Computed values

formula, space group, theory, result
NaNO2, Imm2, r2SCAN+rVV10, volume of the unit cell (8 atoms) 100.8 Å³
monoclinic tetrathiafulvalene (C6H4S4), -, PET-OMAD-S+D3(BJ) (machine-learned potential), volume of the unit cell (28 atoms) 343.8 Å³; volume per atom 12.28 Å³